Computed values

* Sr2TiPbO6 (Amm2): r²SCAN unit cell volume 277.4 Å³, number of formula units Z 2